Within PBEsol+DMFT, tetragonal Co8RhPt in P4/m is found to have a coefficient of the T-linear term in the electronic heat capacity of 148.2 mJ/(mol K²).